First-principles data

r2SCAN+rVV10 run on BeO(11−20) covered by Pt(001) finished: spacing = 2.16 Å